Computed values

## Pd₃MgSr₂Ge₄ (space group C222, orthorhombic), La replacing Sr, on 1 of 6 sublattice sites
r2SCAN results
electronic density of states near the Fermi level (within about 0.4 eV): 0.453 states/eV per atom

## SnGe₅ (space group P2₁/m, monoclinic), (001) biaxial strain, ε = +0.5%
v2-sregTM results
electronic density of states near the Fermi level (within about 0.4 eV): 0.057 states/eV per atom

## NbS₂ (niobium(IV) sulfide) (space group Cm, monoclinic)
rVV10 results
electronic density of states near the Fermi level (within about 0.4 eV): 0.734 states/eV per atom
max. Γ phonon freq. (computed cell): 371.2 1/cm

## GaPtGe (space group F-43m, cubic), neutral Ge-on-Ga antisite defect, 24 atoms per supercell
PBEsol results
electronic density of states near the Fermi level (within about 0.4 eV): 0.296 states/eV per atom

## NiCuNb (space group Imma, orthorhombic), m/n superlattice, m = 1, n = 1
HSE06 results
electronic density of states near the Fermi level (within about 0.4 eV): 1.017 states/eV per atom

## Pd₆Mg₂B (space group Fm-3m, cubic)
TASK results
electronic density of states near the Fermi level (within about 0.4 eV): 0.303 states/eV per atom

## SbAsTe3 (space group C2/m), Si substituting for Sb, 1 in 6
rVV10 results
electronic density of states near the Fermi level (within about 0.4 eV): 0.302 states/eV per atom

## Zr4GaSnC2 (space group P-6m2), neutral Sn-on-Ga antisite, 32-atom cell
PBEsol results
electronic density of states near the Fermi level (within about 0.4 eV): 0.321 states/eV per atom

## Al₉CoMo₂ (space group P1, triclinic)
BEEF-vdW results
electronic density of states near the Fermi level (within about 0.4 eV): 0.514 states/eV per atom

## AuAg₂Pd₉ (space group P-3m1, trigonal)
HSE06 results
electronic density of states near the Fermi level (within about 0.4 eV): 0.699 states/eV per atom
max. Γ phonon freq. (computed cell): 206.6 1/cm
enthalpy of mixing ΔH_mix from the Pm-3m end members Pd₃Ag and Pd₃Au: -3.387 meV per atom

## In3Al4P4Bi3 (space group R3m)
PBEsol results
electronic density of states near the Fermi level (within about 0.4 eV): 0.345 states/eV per atom

## TiCo6Al5 (space group Cmmm)
r2SCAN+rVV10 results
electronic density of states near the Fermi level (within about 0.4 eV): 0.585 states/eV per atom

## GaAuMg₂Sr (space group I4mm, tetragonal), Ag replacing Mg, on 1 of 10 sublattice sites
r2SCAN results
electronic density of states near the Fermi level (within about 0.4 eV): 0.530 states/eV per atom

## NbTa₄TiC₆ (space group P3m1, trigonal)
r2SCAN results
electronic density of states near the Fermi level (within about 0.4 eV): 0.305 states/eV per atom

## CoTiB₃ (space group Cmcm, orthorhombic)
LDA results
electronic density of states near the Fermi level (within about 0.4 eV): 0.307 states/eV per atom

## Ir₄Pd₄Si₃Ge (space group I4mm, tetragonal)
r2SCAN results
electronic density of states near the Fermi level (within about 0.4 eV): 0.466 states/eV per atom

## Bi₃Sn₂Ag (space group Cc, monoclinic)
PBEsol results
electronic density of states near the Fermi level (within about 0.4 eV): 0.234 states/eV per atom

## Nb₃Ta₅C₈ (space group R-3m, rhombohedral), N replacing C (site 1 of 4), 12.5% N-doped
rMS-RPBEl results
electronic density of states near the Fermi level (within about 0.4 eV): 0.328 states/eV per atom

## TaS₂ (tantalum disulphide) (space group Fmm2, orthorhombic), initial structure Fmm2
LDA results
electronic density of states near the Fermi level (within about 0.4 eV): 0.644 states/eV per atom

## UNCl (uranium nitride chloride) (space group P4/nmm, tetragonal), Ta replacing U, on 1 of 8 sublattice sites
optB86b-vdW+U results
remark: doubtful
electronic density of states near the Fermi level (within about 0.4 eV): 0.104 states/eV per atom
spin polarization near the Fermi level: 95.80 %

## Ir₃Fe (space group Pm-3m, cubic)
SCAN results
remark: not the ground state; doubtful
electronic density of states near the Fermi level (within about 0.4 eV): 1.002 states/eV per atom

## Ru₁₅MnSi₈ (space group Cm, monoclinic)
LDA results
electronic density of states near the Fermi level (within about 0.4 eV): 0.796 states/eV per atom
spin polarization near the Fermi level: -0.59 %
largest on-site spin moment: 2.249 Bohr magnetons

## WNbV₁₀ (space group C2/m, monoclinic), Immm configuration
r2SCAN results
electronic density of states near the Fermi level (within about 0.4 eV): 1.453 states/eV per atom
total-energy difference E − E(ordered C2/m): -0.995 meV per atom

## Sn₂Cu₄Sc₃ (space group P31m, trigonal), neutral vacant Cu site (6-fold site), 27 atoms per supercell
OFR2 results
electronic density of states near the Fermi level (within about 0.4 eV): 0.608 states/eV per atom